Formula & Symmetry & Case & Method & Remark & Result & measured \\
\hline
ClH$_4$Tl & C2/m & - & r2SCAN+rVV10 & - & calculated E$_g$^dir (with SOC) 2.88 eV & - \\
Ga2AlAsTe3 & Cm & at 600 K & r2SCAN+rVV10 & - & 50% thermal conductivity accumulation frequency 44 cm^-1; 90% thermal conductivity accumulation frequency 90 cm^-1 & - \\
Y4ZrAs5 & I4/m & - & r²SCAN & - & unscreened plasma energy of the conduction electrons 3.31 eV; lowest principal unscreened plasma frequency 3.25 eV; ħω of the lowest plasmon 16.74 eV; solar-weighted absorptance of an optically thick sample 62 %; daylight transmission at 10 nm thickness 36 %; energy width ΔE of the hyperbolic window 0.00 eV & - \\
AlCuLa$_2$S$_5$ & Cmc2$_1$ & - & r²SCAN & - & dE_g/dP -30.3 meV/GPa; calculated band gap volume deformation potential 2.10 eV; calculated hydrostatic deformation potential of the lowest direct gap (dE/d ln V) 1.12 eV; inverse volume compressibility 69.5 GPa & - \\
N$_{12}$P$_6$SZn$_4$ & I$\bar{4}$3m & - & r²SCAN & - & energy above the ground-state hull 0.0 meV per atom; cohesive energy 4.45 eV/atom; density ρ 3.93 g/cc & density 3.86 g/cm³ (cubic, X-ray density from lattice parameter) \\
CuSO$_4$·H$_2$O & P$\bar{1}$ & - & r²SCAN & - & shear modulus 25.8 GPa; Young's modulus E 65.3 GPa; ν 0.27; density ρ 3.33 g/cc; inverse volume compressibility 42.2 GPa; universal anisotropic index 1.3 & - \\
MoPt$_2$Zn & P4/mmm & on the lattice of MoRh2Zn & HSE06 & - & lowest q = 0 optical phonon frequency ν$_{opt}$ (minus sign if imaginary) 112.0 cm^-1 & - \\
CaGe$_2$Mg$_2$Pd$_2$ & R$\bar{3}$m & - & r²SCAN & - & occupation n_4d per Pd atom 9.5; Pd 4d-band center vs. E$_F$ (occupied states) -3.10 eV; occupation n_4s per Ge atom 1.6; Ge 4s-band center vs. E$_F$ (occupied states) -8.50 eV; occupation n_4p per Ge atom 3.7; Ge 4p-band center vs. E$_F$ (occupied states) -2.44 eV & - \\
GaMgN & P4/nmm & - & r2SCAN+SOC & The undoped crystal's own electrons and holes change the coefficient by 10 μV/K or more up to 10²¹ per cm³ at 300 K, up to 10²¹ at 600 K and up to 10²¹ at 900 K, and the second set's often at heavier doping and lower temperature too. Those values, of which some even have their sign reversed, hang on the overlap, and on giving electrons and holes the same relaxation time. r2SCAN can close a real gap & Seebeck tensor component S$_{aa}$ at 300 K without doping -1 uV/K; Seebeck tensor component S$_{aa}$ at 600 K without doping -4 uV/K; Seebeck tensor component S$_{aa}$ at 900 K without doping -6 uV/K; intrinsic c-axis thermopower at 300 K 3 uV/K; intrinsic c-axis thermopower at 600 K 5 uV/K; intrinsic c-axis thermopower at 900 K 7 uV/K & - \\
GaGe$_4$Ru$_5$ & P4/mmm & - & r²SCAN & - & unscreened plasma energy of the conduction electrons 6.04 eV; lowest principal unscreened plasma frequency 5.28 eV; ħω of the lowest plasmon 20.73 eV; solar-weighted absorptance of an optically thick sample 42 %; daylight transmission at 10 nm thickness 27 %; energy width ΔE of the hyperbolic window 0.00 eV & - \\
AgBa$_2$CoN$_2$ & Pmmm & - & r²SCAN & - & highest magnetic moment on any atom 1.45 Bohr magnetons; μ$_{0M}$ 0.00 T; magnetic energy difference ΔE = E$_{other}$ − E$_{FM}$ (lowest-energy other order) -395 meV per magnetic atom & - \\
orthorhombic BaPdNiO$_4$ & Imma & - & PBEsol+SOC & - & highest spin moment of any atom 1.442 Bohr magnetons; max. abs. orbital moment on a single atom 0.118 Bohr magnetons & - \\
Cd$_6$O$_8$Sn & Fm$\bar{3}$m & - & r²SCAN & - & heat of formation -1.4 eV/atom & - \\
ZnGa2Se2 & R-3m & - & PBEsol0 & - & calculated VBM–CBM gap 2.1 eV & - \\
MgNa$_2$Se$_4$Zr & P2/m & - & HSE06 & - & calculated VBM–CBM gap 1.5 eV & - \\
AsFLi$_4$ & Cmc2$_1$ & - & r2SCAN+SOC & - & magnitude of the valence-band spin splitting 0.00 meV; linear spin-splitting coefficient for holes 0.05 eV Å; SOC-induced conduction-band spin splitting 0.00 meV & - \\
Cs3MnCl6 & I4/mmm & - & HSE06 & - & max abs(m) in Mn atomic spheres 3.71 Bohr magnetons & - \\
wurtzite GaN & - & Sc replacing Ga adjacent to Sc replacing Ga & r²SCAN & - & E$_b$ (isolated defects minus complex) for (Sc$_{Ga}$-Sc$_{Ga}$)[0] formed from Sc$_{Ga}$[0] + Sc$_{Ga}$[0] 0.02 eV & - \\
Ni4Pd3Cu & R-3m & double counting: fixed, bands: pbesol, kelvin: 600 & PBEsol+DMFT at 600 K with a fixed double counting & - & magnetic-ion contribution to the states at the poorer edge of the DMFT gap (0 if there is no gap or a wide band sets it) 0.00 % & - \\
MnO$_6$SbZn$_2$ & P2$_1$/m & - & r2SCAN+U & - & calculated minimum direct band gap 1.06 eV; calculated E$_g$^SOC 0.91 eV & - \\
AlCuS$_2$ & P6$_3$/mmc & +2.4% uniaxial strain along [11-20] & LDA & - & calculated direct gap E$_g$,dir 1.422 eV & unstrained AlCuS2 (chalcopyrite, I-42d): band gap 3.5 eV (298 K) \\
Pt$_3$Rb$_2$S$_2$Se$_2$ & Fmm2 & 1 + 1 superlattice & r²SCAN & - & calculated VBM–CBM gap 1.4 eV & - \\
Cu$_2$O$_4$Y & C2/c & - & r²SCAN & - & √⟨u²⟩ per Cartesian component for Y at 298 K 0.064 Å; √⟨u²⟩ per Cartesian component for Cu at 298 K 0.065 Å; √⟨u²⟩ per Cartesian component for O at 298 K 0.074 Å & - \\
NiMgGa & Amm2 & - & PET-OMat-S (machine-learned potential) & - & isotropic shear modulus μ (Hill approximation) 40.68 GPa; VRH Young's modulus 104.3 GPa; polycrystalline Poisson's ratio ν (Hill average) 0.282; longitudinal sound speed in the polycrystalline material 5.136 km/s; polycrystalline transverse sound velocity 2.831 km/s; θ$_D$ from the mean sound velocity 367.8 K & - \\
In$_2$Se & P6$_3$/mmc & - & r2SCAN+rVV10 & - & real part of the dielectric function at 633 nm 4.8; ε$_2$ at 633 nm 29 & - \\
Al3Y on amorphous HfO2 & - & - & r2SCAN with HSE06 band edges & a learned potential made the glass; doubtful & φ$_{Bp}$ 4.466 eV & - \\
Ni$_3$Rh$_4$V$_2$ & C2/m & - & r²SCAN & - & average net Bader charge per V atom 1.25 e; average net Bader charge per Ni atom -0.08 e; average net Bader charge per Rh atom -0.56 e & - \\
germanium-antimony-selenium glass (11 at.% Ge, 13 at.% Sb and 76 at.% Se) & - & - & r2SCAN with HSE06's shift & a learned potential made the glass & index of refraction (n) for 1550 nm light 2.789 & - \\
NbPtRu$_2$ & P4/mmm & - & r²SCAN & - & near-Fermi-level density of states (DOS, window half-width ≈ 0.2 eV) 0.702 states/eV per atom; average electron speed at the Fermi level 4.905 10⁵ m/s & - \\
ZrPd2Zn & Pmmn & - & r²SCAN & - & real part of the dielectric function at 633 nm 4.6; ε$_2$ at 633 nm 20 & - \\
O$_6$TiY$_2$Zn & P2$_1$/c & - & r²SCAN & - & energy separation ΔE to the next valence band 0.00 eV & - \\
Co$_2$Pt$_2$Rh$_3$ & R3m & - & MACE-MPA-0 (machine-learned potential) & - & compression modulus 239 GPa & - \\